Simulation summary

r2SCAN+rVV10 gives Hf2TaSe6 [C2/m, no. 12] a nearest-neighbour bond length d(Ta–Se) of 2.60 angstrom and a nearest-neighbour bond length d(Hf–Se) of 2.65 angstrom.
r2SCAN+U gives K3CaPu2O9 [Cm, no. 8] a total magnetic moment per atom of 0.07 μ_B/atom.
r2SCAN + SOC predicts that holes in LaWBO6 [P21, no. 4] has a thermoelectric power at 300 K and a carrier density of 1e+18 cm⁻³ of 738 μV/K, a thermoelectric power at 300 K and a carrier density of 1e+19 cm⁻³ of 540 μV/K, a thermoelectric power at 300 K and a carrier density of 1e+20 cm⁻³ of 345 μV/K and a thermoelectric power at 300 K and a carrier density of 1e+21 cm⁻³ of 166 μV/K.
r2SCAN predicts that FePd2Cu [I4/mmm, no. 139] has a C11 of 245 GPa, a C12 of 131 GPa, a C13 of 163 GPa, a C33 of 218 GPa, a C44 of 104 GPa and a C66 of 90.9 GPa.
r2SCAN+rVV10 gives cesium hexachlororhenate (Cs2ReCl6) [Fm-3m, no. 225] a largest atomic magnetic moment of 1.83 Bohr magnetons, a net magnetization of 0.00 T and a ferromagnetic stabilization energy relative to the lowest competing magnetic order of -8 meV per magnetic atom.
r2SCAN+rVV10 predicts that LiPaBr5 [C2/c] has an average volume per atom of 34.8 Å³/atom.
r2SCAN gives Ti3NbSn2 [P-3m1] a bulk modulus of 127 GPa.
r2SCAN predicts that Sm0.7Si0.3O1.65/4H-SiC (remark: a learned potential made the glass) has a mass density of the insulator of 5.885 g/cm^3 and an electronic contribution to the insulator's dielectric constant of 3.447.
r2SCAN+rVV10 gives melt-quenched amorphous Al28.4Si12.8O40N18.8 (remark: a learned potential made the glass) an average Born effective charge of Al of 2.77 e, an average Born effective charge of N of -2.23 e, an average Born effective charge of O of -1.93 e and an average Born effective charge of Si of 3.16 e.
r2SCAN+rVV10 predicts that AgIn5Se8 [P-42m, no. 111] (for T = 600 K) has a frequency below which phonons contribute 50% of κ_L of 29 cm-1 and a frequency below which phonons contribute 90% of κ_L of 67 cm-1.
r2SCAN predicts that the P_Bi defect in Ga2SbBi [P-4m2, no. 115] (1/8 substitution) has a unit-cell parameter a of 4.370 angstrom, a unit-cell edge length c of 6.211 angstrom, an average distance from the dopant site to its 4 nearest neighbors of 2.430 angstrom and a change in average atomic volume of -2.850 %.
r2SCAN predicts that Ti4AuGaC2 [P-6m2, no. 187] has an enthalpy of formation of -0.79 eV/atom.